DFT results

According to r2SCAN+rVV10, CuNb₄C₂S₄ [No. 156] has an absorption of a small sphere in water (400 to 700 nm) of 11 μm²/μm³ and an absorption of a small sphere in water (700 to 1350 nm) of 8.8 μm²/μm³.
According to r2SCAN, ScAg₂Sn [No. 59] has an absorption of a small sphere in water (400 to 700 nm) of 19 μm²/μm³ and an absorption of a small sphere in water (700 to 1350 nm) of 4.7 μm²/μm³.
At the r2SCAN level, Ti₃CoNi₂ [No. 123] shows an absorption of a small sphere in water (400 to 700 nm) of 10 μm²/μm³ and an absorption of a small sphere in water (700 to 1350 nm) of 7.9 μm²/μm³.
At the r2SCAN level, BaIrAuGa₂ [No. 123] shows an absorption of a small sphere in water (400 to 700 nm) of 9.5 μm²/μm³ and an absorption of a small sphere in water (700 to 1350 nm) of 2.7 μm²/μm³.